| formula | symmetry | functional | result |
|---|---|---|---|
| HfNbO₄ | No. 65 | DFT (PBEsol) | conventional cell volume 145.5 Å³; number of formula units Z 2 |
| Ir₅Ga₂Si | No. 55 | r2SCAN meta-GGA | cell volume V 220.5 Å³; number of atoms in the cell 16 |
| CaAsO3 | R-3 | r2SCAN+D3(BJ) | conventional cell volume (hexagonal axes) 341.9 Å³; number of atoms in the cell 30 |
| rhombohedral BaBiO3 | R-3 | DFT (PBEsol) | cell volume V (hexagonal axes) 494.3 Å³; number of formula units Z 6 |